Fe2NiPt3 (P4/mmm) by r²SCAN → optical reflectivity R at 450 nm 65 %, optical reflectivity R at 550 nm 62 %, optical reflectivity R at 633 nm 62 %, optical reflectivity R at 650 nm 62 %
Sc4MgIr2Cu (R-3m) by r²SCAN → shear modulus μ 37.2 GPa, E 101 GPa, transverse contraction ratio 0.36, theoretical density 7.69 g/cm³, bulk modulus −V(∂P/∂V) 120 GPa, universal elastic anisotropy index 0.46
NiGe contact on CdS(000-1) by r²SCAN → interfacial energy 0.92 J/m2
MnSn6 (Cmcm), at 3 GPa by r²SCAN → magnetic moment per atom 0.5 μ_B/atom
Rb2Rh3Se4 (Fmmm) by r2SCAN+rVV10 → ΔHf -0.7 eV/atom
8H-SiC, B_Si, site 2b at 1/3 2/3 0.75 by HSE (remark: further charges may be stable) → zero-phonon line for electron capture in charge state 0 2.18 eV, Franck–Condon shift for electron capture at charge 0 1.19 eV, mean phonon energy ħω for electron capture at q = 0 61 meV, S (Huang–Rhys, lower bound) for e⁻ capture at q = 0 19.3, classical electron capture barrier ΔEb (initial charge 0) 0.21 eV, PL peak position for radiative electron capture by the 0 charge state 0.99 eV
rhombohedral perovskite LaAlO3 by r²SCAN → ab-plane effective electron mass 0.78 m_0, electron mass parallel to the c-axis 0.76 m_0
MnFeS2 (P-4m2) by r2SCAN+rVV10 → nearest-neighbour bond length d(Fe–S) 2.35 Å, nearest-neighbour bond length d(Mn–S) 2.35 Å
ordered Mg0.75Cd0.25Se (P-43m) by r2SCAN+rVV10 → asymmetry parameter of the electric field gradient at Se 0.00
Pm-3m CsCl(110) covered by P6222 NbGe2(10-10) by r2SCAN+rVV10 → shortest interatomic distance across the interface 2.57 Å, potential step due to the interface dipole 1.74 eV
Ba2RhPdGa6 (R-3m) by r²SCAN → worst-axis resistivity scaling figure of merit ρ0 × λ 33.3 ×10⁻¹⁶ Ω m²
FeNb2Se6 (C2/m) by r2SCAN+rVV10 → bulk modulus B0 40 GPa
(001) U2W3Si4 surface (P21/c), terminated by half a plane of W, with U beneath by r²SCAN → perpendicular relaxation of the outermost tungsten atoms away from the slab's central plane -0.45 Å
MgIr5Zn6 (Immm) by r²SCAN → Drude plasma energy ħΩ_p 4.57 eV, root-mean-square Fermi velocity 6.28 ×10⁵ m/s, ρ·λ 16.0 ×10⁻¹⁶ Ω m², minimum unscreened plasma frequency 4.00 eV, ωp,max 5.40 eV, figure of merit ρλ along the optimal transport axis 12.5 ×10⁻¹⁶ Ω m²
Sr2AgO2F (R-3m) by r2SCAN shifted to the HSE06 gap → long-wavelength refractive index 1.83, electronic part of the relative permittivity (εel) 3.35, index of refraction at 589 nm 1.88, birefringence Δn at long wavelengths 0.028, birefringence Δn at 589 nm 0.039, Abbe coefficient 22
Tm4B3C4 (P-1) by r²SCAN → volume-specific absorption cross-section σ_abs/V of a small sphere in H₂O (400–700 nm) 14 μm²/μm³, volume-specific absorption cross-section σ_abs/V of a small sphere in H₂O (700–1350 nm) 13 μm²/μm³